Calculated properties

| crystal | symmetry | method | result |
|---|---|---|---|
| YZr4N4 | I4/m | r2SCAN+D3(BJ)-ATM | unit cell volume 250.3 Å³; number of formula units Z 2 |
| Cs3Li2GaMo4O16 | I-42d | r²SCAN | volume of the conventional unit cell (Z = 4) 1813 Å³; volume per atom 17.43 Å³ |
| Al3GaP3As | P1 | PET-OMat-S (machine-learned potential) | unit cell volume (8 atoms) 172.1 Å³; volume per atom 21.52 Å³ |
| Zn₂PbAs₂ | P3̄m1, #164 | r²SCAN | conventional cell volume (5 atoms) 110.7 Å³ |
| In₃Al₂BP₆ | P3m1, #156 | OFR2 | unit cell volume (12 atoms) 257.5 Å³ |
| GaPTe₂Se₂ | P1, #1 | HSE06 | unit cell volume (Z = 1) 185.0 Å³; volume per atom 30.84 Å³ |
| AuBi2 | Pa-3 | r2SCAN+rVV10 | volume of the conventional unit cell (12 atoms) 334.8 Å³ |
| Ti₂V₂C₃ | C2/m, #12 | PBEsol | volume of the conventional unit cell (Z = 2) 147.9 Å³ |
| IrNiRhAl₄ | Amm2, #38 | HSE06 | cell volume V (Z = 2) 198.6 Å³ |
| RbLuBeF₆ | P2₁/m, #11 | r²SCAN | unit cell volume 239.6 Å³; number of atoms in the cell 18 |
| C15 CuBe₂ | - | r²SCAN | cell volume V 211.9 Å³; number of formula units Z 8; volume per atom 8.830 Å³ |
| rocksalt TaC | - | r²SCAN | cell volume 89.19 Å³; number of formula units Z 4 |
| IrNiRu₂Cu₂ | C2/m, #12 | HSE06 | volume of the unit cell (Z = 4) 303.6 Å³; volume per atom 12.65 Å³ |
| Mg₄Pt₂GaGe | P6̄m2, #187 | r2SCAN+rVV10 | conventional cell volume (Z = 1) 139.9 Å³ |
| YZr₃MoTc₇ | P3m1, #156 | r²SCAN | unit cell volume (12 atoms) 209.9 Å³ |
| BaSrY₂O₅ | P1̄, #2 | PET-OMat-S (machine-learned potential) | unit cell volume 307.1 Å³; number of formula units Z 2 |
| CrB-type ZrNi | - | PBE | unit cell volume (8 atoms) 134.4 Å³ |
| Ta₃ZrC₄ | Pmmm, #47 | PBEsol | volume of the conventional unit cell 90.54 Å³; number of formula units Z 1 |
| Ti₂N₂O | Cmc2₁, #36 | PBE | unit cell volume (Z = 4) 334.6 Å³ |
| Ac2ZnCoO6 | R-3 | r2SCAN+U | unit cell volume (hexagonal axes, 30 atoms) 363.0 Å³ |
| Cd₂SeTe | P3m1, #156 | PBE+D3(BJ) | unit cell volume 125.2 Å³; number of formula units Z 1; volume per atom 31.31 Å³ |
| Mg₃BeN₂O | P4/mmm, #123 | PBEsol | unit-cell volume (Z = 1) 71.76 Å³ |
| CuAl₂O₄ spinel | - | r²SCAN | volume of the unit cell (56 atoms) 527.5 Å³ |
| Ag₃Cu₃Al₂ | R3̄m, #166 | PET-OMat-S (machine-learned potential) | unit cell volume (hexagonal axes, Z = 3) 358.4 Å³ |
| PbIn₂Te₄ | I4̄, #82 | r²SCAN | unit cell volume (Z = 2) 564.5 Å³ |
| Zn₅S₃Te₂ | I4̄m2, #119 | PET-OMat-S (machine-learned potential) | unit cell volume 473.6 Å³; number of formula units Z 2 |
| Cu | Fm-3m | PBEsol | unit cell volume 45.74 Å³; number of atoms in the cell 4 |
| Ca₂CuIn | P4/mmm, #123 | r²SCAN | unit cell volume (4 atoms) 100.8 Å³ |
| Fe₇Co | I4/mmm, #139 | SevenNet-0 (machine-learned potential) | conventional cell volume 182.4 Å³; number of formula units Z 2 |
| AuCu₂In | F4̄3m, #216 | rVV10 | unit cell volume 265.3 Å³; number of atoms in the cell 16; volume per atom 16.58 Å³ |
| BePO₂N | P2₁, #4 | r²SCAN | unit cell volume (10 atoms) 101.0 Å³; volume per atom 10.10 Å³ |
| FeCo2Pb | Fm-3m | SevenNet-0 (machine-learned potential) | unit cell volume (16 atoms) 224.5 Å³ |